Calculated properties

r2SCAN+rVV10 predicts that C32H20Cl4F6N4NiS2 [P-1, no. 2] has an electric field gradient Vzz at Ni of -3.85 ×10²¹ V/m², a Ni-site field-gradient asymmetry parameter of 0.09, an abs(CQ) for Ni of 15.1 MHz, a maximum nickel nuclear quadrupole resonance (NQR) frequency of 7.55 MHz, an electric field gradient Vzz at S of -17.2 ×10²¹ V/m² and a S-site field-gradient asymmetry parameter of 0.23.
DFT-r2SCAN predicts that Y2RuPt3Si4 [P-4m2] has an electric field gradient Vzz at Y of 2.75 ×10²¹ V/m², an Y-site field-gradient asymmetry parameter of 0.40 and a Ru-site field-gradient asymmetry parameter of 0.00.
DFT-r2SCAN predicts that NiCu5Zn2 [Pbam, no. 55] has an electric field gradient Vzz at Ni of -2.04 ×10²¹ V/m², a Ni-site field-gradient asymmetry parameter of 0.23, an abs(CQ) for Ni of 7.98 MHz, a maximum nickel nuclear quadrupole resonance (NQR) frequency of 4.03 MHz, an electric field gradient Vzz at Zn of 0.82 ×10²¹ V/m² and a Zn-site field-gradient asymmetry parameter of 0.48.
r2SCAN+U predicts that NaCrPuO6 [C2/c, no. 15] has an electric field gradient Vzz at Na of -1.13 ×10²¹ V/m², a Na-site field-gradient asymmetry parameter of 0.99, an abs(CQ) for Na of 2.84 MHz, a maximum sodium nuclear quadrupole resonance (NQR) frequency of 1.63 MHz, an electric field gradient Vzz at Cr of 3.26 ×10²¹ V/m² and a Cr-site field-gradient asymmetry parameter of 0.60.